Br6CdMn2 (C2/m) / r2SCAN+U+rVV10 / volume 27.6 Å³ per atom
Ga5Mg4Ru (I4mm) / DFT-r2SCAN / electric field gradient (EFG) Vzz at magnesium nuclei 1.39 ×10²¹ V/m² / magnesium electric field gradient (EFG) asymmetry parameter 0.27 / magnitude of e²qQ/h at the Mg site 6.68 MHz / frequency of the uppermost Mg NQR line 1.98 MHz / electric field gradient (EFG) Vzz at ruthenium nuclei -3.68 ×10²¹ V/m² / ruthenium electric field gradient (EFG) asymmetry parameter 0.00
K2CuP (Cmcm) / r2SCAN+rVV10 / net magnetization 0.00 Bohr magnetons per atom
amorphous antimony-tellurium-selenium (9 at.% Sb, 54 at.% Te and 37 at.% Se) / r2SCAN with HSE06's shift / refractive index at 1550 nm 4.322
cobalt-iron-phosphorus metallic glass (73 at.% Co, 5 at.% Fe and 22 at.% P) / DFT-r2SCAN (remark: a learned potential made the glass) / density 7.975 g/cm³ / average CN 11.885 / average distance between bonded atoms 2.481 Å / ΔEf -0.131 eV per atom
RuTaO4 (Cmmm) / DFT-r2SCAN / bulk elastic modulus 249 GPa
Cd2K2OSe2 (C2/m) / r2SCAN+rVV10 / volume 24.6 Å³ per atom
Ba3O9SrTa2 (P6_3/mmc), Ba diffusion via vacancies, ion charge: 2, path: the easiest / HSE06 on a learned potential's paths / Em 1.94 eV
AuMg2Sr (Cmcm) / DFT-r2SCAN / DOS(EF) 0.51 per eV per atom
AgIn2Mg (R-3m) / DFT-r2SCAN / 4d-projected local density of states at the Fermi level per eV per silver atom 0.062 / 5s-projected local density of states at the Fermi level per eV per indium atom 0.11 / 5p-projected local density of states at the Fermi level per eV per indium atom 0.42
YbAu3 (Pmmn), (001) surface, 5.2 Å film / DFT-HSE06 (remark: doubtful: it includes the strain energy of another functional's geometry) / surface energy σ 0.53 J/m²
Ba4Cl10K (C2/m) / r2SCAN+rVV10 / net magnetization 0.07 Bohr magnetons per atom
ScGa(BO3)2 (R-3), (10-11) surface, ending in half a plane of Ga over O, from the bulk band edges / DFT-HSE06 / valence band maximum below the vacuum level 9.47 eV
beta-TeO2 (Pbca) / r2SCAN+D4 / net magnetization 0.00 Bohr magnetons per atom
LaLi2O4Sb (Imma) / mBJ / hole effective mass (harmonic mean over directions) 0.240 m_0
BaMn2Sb2 (I4/mmm) / r2SCAN+rVV10 / Ba 5p orbital occupancy per atom 6.0 / occupied Ba 5p band centre relative to the VBM -14.09 eV / Mn 3d orbital occupancy per atom 5.5 / occupied Mn 3d band centre relative to the VBM -3.31 eV / Sb 5s orbital occupancy per atom 1.7 / occupied Sb 5s band centre relative to the VBM -9.37 eV
Cs3Mn3O16V4 (P-1) / r2SCAN+U / density of states effective mass for electrons 6.9 m_0 / conduction-band effective DOS at 300 K 4.5e+20 cm⁻³ / splitting between the lowest CB and the next like-spin CB 0.57 eV / energy distance to the bottom of the conduction band of opposite spin 1.23 eV / effective mass (holes) 10 m_0 / valence band DOS mass 6.0 m_0
CoCsGe2O6 (P-31m) / r2SCAN+U / calculated minimum direct band gap 3.54 eV
InLaPt (P-62m) / DFT-PBEsol / volume 23.2 Å³ per atom
Br10RbS2Ta2Tl3 (Pmm2) / DFT-r2SCAN / electron effective mass m* 1.12 m_0
Co3Cu5 (P4mm) / DFT-r2SCAN / volume 11.3 Å³ per atom
Sr5Tl3 (Fmmm), Ga dopant on a Tl site (10-fold site), sublattice concentration 1/12 / DFT-PBEsol / mean density of states in a window of roughly ±0.4 eV centred on EF 1.122 states/eV per atom
Mg30CdZnO32 (P4/mmm), at 300 K / DFT-r2SCAN / heat-carrier mean free path (median) 330 nm / median vg (heat carriers) 5.9 km/s / median phonon scattering time for heat-carrying modes 57 ps
Fd-3m MgAl2O4(100) on P63/mmc LaSeF(10-10) / r2SCAN+rVV10 with HSE06 band edges / valence band offset (film relative to the substrate) -2.60 eV / conduction band offset (film relative to the substrate) 2.22 eV
Sn3Zr5 (P6_3/mcm) / DFT-r2SCAN / maximum ρλ over the transport axes 38.5 ×10⁻¹⁶ Ω m²
LiTe2Ti (P-3m1) / DFT-r2SCAN / net magnetization 0.25 Bohr magnetons per atom
AlCo2Hf2Ir2Zn (P-4m2) / DFT-r2SCAN / DOS(EF) 0.25 per eV per atom
K3ScCr2S6 (C2/m) / DFT-r2SCAN / net magnetization 0.50 Bohr magnetons per atom
D022 vanadium trialuminide / r2SCAN with spin–orbit coupling (remark: The undoped crystal's own electrons and holes change the coefficient by 10 μV/K or more up to 10²¹ per cm³ at 300 K, up to 10²¹ at 600 K and up to 10²¹ at 900 K, and the second set's often at heavier doping and lower temperature too. Those values hang on the overlap, and on giving electrons and holes the same relaxation time. HSE06 gives these bands no gap) / intrinsic electrical conductivity divided by the relaxation time at 300 K 27 ×10¹⁸ per Ω m s / intrinsic electrical conductivity divided by the relaxation time at 600 K 35 ×10¹⁸ per Ω m s / intrinsic electrical conductivity divided by the relaxation time at 900 K 44 ×10¹⁸ per Ω m s
S6Te2TiW3 (P3m1) / BEEF-vdW / volume 21.5 Å³ per atom
Al5Sb3Te3 (Pmm2), temperature: 300 / Boltzmann equation in r2SCAN+rVV10 / average lattice thermal conductivity at 300 K from the Boltzmann transport equation with r2SCAN 8.48 W m⁻¹ K⁻¹ / κ_lat along the lowest-conductivity axis (T = 300 K, r2SCAN+rVV10) 5.58 W m⁻¹ K⁻¹ / κL,max/κL,min (r2SCAN+vdW, 300 K) 2.3 / r2SCAN+vdW average phonon linewidth-to-frequency ratio at 300 K 0.5 % / r2SCAN BTE coherent share of κ_lat at 300 K 0.94 %
AgAuCl6Fr2 (I4/mmm), (100) surface, thickness t = 14.5 Å / HISS / calculated band gap Eg 2.59 eV